Q: What does HSE give for interstitial H in BaAl2Sb2O7 [R32] (remark: further charges may be stable)?
A: The (+1/-1) transition level above the valence band is 3.27 eV and the (+1/-1) transition level below the conduction band is 1.17 eV.

Task: estimate the r²SCAN result for Ba₂Mg₃Zn₂ [C2/m].
Answer: volume 29.7 A^3/atom

Q: What does r2SCAN+U give for Fe₁₀O₉F₁₁ [P1]?
A: The Fe–O nearest-neighbor distance is 1.85 Å and the Fe–F nearest-neighbor distance is 1.99 Å.

Q: What does r2SCAN+rVV10 give for Im-3m Li(100) on P6/mmm BaAg5(11-21)?
A: The work of separation is 1.30 J/m2, the minimum interfacial distance is 2.53 Å and the contact potential across the interface is -0.271 eV.

Q: What does r²SCAN give for CsSr(N₃)₃ [C2/c]?
A: The maximum polar-mode LO frequency ωLO is 2239 cm^-1.

Q: What does r²SCAN give for Ti4MnCo [P4/mmm]?
A: The Ti 3d partial density of states at the Fermi level per eV per Ti atom is 0.92, the Mn 3d partial density of states at the Fermi level per eV per Mn atom is 0.62 and the Co 3d partial density of states at the Fermi level per eV per Co atom is 0.32.

Task: estimate the r²SCAN result for Hf₆RuAl₂ [P-62m].
Answer: R(450 nm) 49 %, R(550 nm) 48 %, R(633 nm) 48 % and R(650 nm) 50 %

Task: estimate the r2SCAN+rVV10 result for Y₅InSe₄ [I4/m] (remark: metallic, and in good metals electrons carry most of the heat).
Answer: B/G 1.69, speed of longitudinal sound waves 4.80 km s⁻¹, transverse elastic wave velocity vt 2.76 km s⁻¹, Debye-averaged speed of sound 3.06 km s⁻¹, Debye temp. 312 K and amorphous limit of the lattice thermal conductivity 0.67 W/(m·K)

Q: What does r²SCAN give for Y₂Fe₃Rh [P6₃/mmc]?
A: The average Y Bader charge is 1.48 e, the average Fe Bader charge is -0.45 e and the average Rh Bader charge is -1.59 e.

Q: What does r2SCAN+rVV10 give for SrH₄P₂O₆ [P-1]?
A: The calculated volume deformation potential of the minimum direct band gap is -0.69 eV and the B is 28.3 GPa.

Task: estimate the GGA-PBEsol result for Al₇PN₂Sb₄ [R3m].
Answer: E_f -0.08 eV/atom

Q: What does r2SCAN+rVV10 give for Cs2ZnVS4 [Fddd]?
A: The formation energy relative to the convex hull is 48 meV atom⁻¹, the E_coh per atom is 3.84 eV/atom and the ρ is 3.58 g/cm3.

Q: What does r²SCAN give for Sr2InRuO6 [Fm-3m]?
A: The net magnetic moment μ is 0.00 μB per atom.

Task: estimate the r²SCAN result for Ba₆AuP [P-31c].
Answer: electric field gradient Vzz at Ba -14.8 ×10²¹ V/m², Ba NQCC (absolute value) 84.4 MHz, highest NQR transition frequency for Ba 42.4 MHz and asymmetry parameter η of the P EFG tensor 0.00

Q: What does r²SCAN give for Bi₄AsO₄Te [Cmmm]?
A: The B0 is 73 GPa.

Task: estimate the harmonic phonons in HSE06 (as a correction to r2SCAN's) result for SrY2O4 [Pnma].
Answer: ⟨ωph⟩ (HSE06) 287 cm^-1, HSE06 zero-point energy 53.4 meV atom⁻¹, minimum phonon frequency over cell-doubling q-points from HSE06 (negative values denote imaginary frequencies) 46 cm^-1, maximum phonon frequency (HSE06) 632 cm^-1, one-dimensional root-mean-square displacement of oxygen at 0 K (HSE06) 0.0577 Å and average O force constant calculated with the HSE06 hybrid functional 143 N/m